DFT results

## Zn3Ti2N4 (I4/mmm)
r²SCAN results
V/N: 10.4 Å³/atom

## CsRhTe2 (No. 166)
r2SCAN shifted to the HSE06 gap + SOC results
static refractive index n(0): 3.56
electronic dielectric constant: 12.7
refractive index at 589 nm: 3.87
long-wavelength birefringence: 0.806
optical anisotropy Δn (589 nm): 0.600
energy at which direct absorption first reaches 1 per micrometre: 1.12 eV

## Ag7Ga2 (No. 164), under uniaxial strain of +2% in the [0001] direction, other dimensions fixed
r²SCAN results
mean distance to the closest neighbouring atom: 2.764 Å
smallest first-neighbour distance of silver: 2.707 Å
longest Ag bond length in the first coordination shell: 3.457 Å

## Cr6RuIr5 (No. 71)
r²SCAN results
net magnetization: 0.00 μB/atom

## VSF3 (No. 14)
r2SCAN+U results
net magnetization: 0.00 μB/atom

## Sc2Mo (No. 12)
r²SCAN results
remark: metallic, and in good metals electrons carry most of the heat
Pugh's ratio B/G: 1.88
compressional wave velocity: 5.33 km/s
S-wave velocity VS: 2.97 km/s
average acoustic velocity: 3.31 km/s
T_Debye: 356 K
glass limit of κ_lat: 0.82 W/(m·K)

## Nb2MnPd (No. 123)
r²SCAN results
unscreened free-carrier plasma energy ħω_p: 4.39 eV
lowest unscreened intraband plasma energy over electric-field directions: 2.21 eV
energy of the lowest plasmon mode: 14.23 eV
LSPR quality factor −ε′/ε″ (λ = 633 nm): 0.19
solar absorptivity of the opaque material: 36 %
T_vis of a 10 nm film: 16 %

## Hf2Ni3Si4 (No. 164), in the unit cell of Ti2Ni3Si4
LDA results
density of electronic states g(E) within roughly 0.2 eV on either side of the Fermi level: 0.453 states/eV per atom